Calculated properties

crystal, symmetry, theory, result
beryllium aluminum oxide BeAl6O10, P21/c, BEEF-vdW, unit cell volume (136 atoms) 1219 Å³
In2PAs, R3m, MACE-MPA-0 (machine-learned potential), unit cell volume (hexagonal axes) 337.1 Å³; number of formula units Z 3
SrPd2InSn, P21/m, r²SCAN, volume of the conventional unit cell (10 atoms) 233.8 Å³; volume per atom 23.38 Å³
L21 SnZrPd2, -, HSE06+D3, cell volume 271.7 Å³; number of formula units Z 4; volume per atom 16.98 Å³
CoAu7, I4/mmm, PBEsol, conventional cell volume 262.4 Å³; number of atoms in the cell 16
zirconium tungsten telluride ZrW2Te6, P-31m, rev-vdW-DF2, volume of the conventional unit cell (9 atoms) 241.4 Å³
copper indium selenide CuInSe2, Pmn21, PBE, conventional cell volume 205.0 Å³; number of formula units Z 2
MgSc2Se, R-3m, PET-OMat-S (machine-learned potential), "unit cell volume (hexagonal axes, 12 atoms) 279.0 Å³"
rubidium gold bromide Rb4Au3Br, Im-3m, r²SCAN+rVV10, volume of the unit cell 531.0 Å³; number of atoms in the cell 16; volume per atom 33.19 Å³
Hg2GeBi4, R3m, r²SCAN+rVV10, unit cell volume (hexagonal axes) 1328 Å³; number of formula units Z 6
Hf4AgCu, P4/mmm, TM, conventional cell volume 114.5 Å³; number of formula units Z 1
Au-Pb compound Au2Pb5, R-3m, HSE06, "unit cell volume (hexagonal axes, 21 atoms) 612.5 Å³"
Ag-Zn compound Ag2Zn3, R-3m, HISS, cell volume V (hexagonal axes) 234.4 Å³; number of atoms in the cell 15; volume per atom 15.62 Å³
orthorhombic Zn2BaAs2, -, vdW-DF3-opt2, unit cell volume (Z = 4) 460.4 Å³
PbH3BCl5NSi, P21/m, LDA, unit cell volume 463.1 Å³; number of atoms in the cell 24
W2IrCu, I4/mmm, HSE06, conventional cell volume 114.4 Å³; number of formula units Z 2